Computed values

Hf6CrSnPb (P-6) by DFT-PBEsol -> unit cell volume (Z = 1) 185.9 Å³
SrPb<sub>2</sub>Te<sub>3</sub> (C2/m) by HISS -> unit cell volume 426.5 Å³, number of atoms in the cell 12, volume per atom 35.54 Å³
CoPa<sub>2</sub>MoO<sub>8</sub> (I-4) by r²SCAN+U -> cell volume 288.2 Å³, number of atoms in the cell 24
Ni<sub>7</sub>Cd (Fm-3m) by PET-OMat-S (machine-learned potential) -> unit-cell volume (Z = 4) 378.8 Å³
Hf2Pt2AlSb (I-42d) by DFT-r2SCAN -> volume of the unit cell 490.1 Å³, number of atoms in the cell 24, volume per atom 20.42 Å³
Sc2Nb2Fe2Si3Ge (Cm) by DFT-PBEsol -> volume of the unit cell 302.7 Å³, number of formula units Z 2
Sn<sub>2</sub>AsTe (R-3m) by rev-vdW-DF2 -> cell volume V (hexagonal axes) 333.5 Å³, number of atoms in the cell 12
nickel arsenide sulfide (NiAsS) (Pmn2<sub>1</sub>) by DFT-PBEsol -> volume of the unit cell (Z = 2) 91.31 Å³